With DFT-r2SCAN, we obtain for the Ti_In–V_O complex in bixbyite In2O3 (space group Ia-3, no. 206) a (+/3+) transition level above the valence band of 1.66 eV.
With r²SCAN+rVV10 shifted to the HSE06 gap, we obtain for monoclinic C4H2N2O2STl2 (space group P21/c, no. 14) a refractive index (589 nm, nearly ⊥ bc plane) of 2.04, a n(589 nm) at 5° from c of 2.36 and a refractive index along the b axis at 589 nm of 2.48.